According to r²SCAN, the (111) surface of TaWB2 [Pmmn] (remark: on (111), next to B and Ta) has a DFT-r2SCAN reaction barrier for N₂ dissociation from the adsorbed molecular precursor of 0.70 eV and an E_ads(dissociated N₂, adjacent fragments, r2SCAN) of -3.10 eV.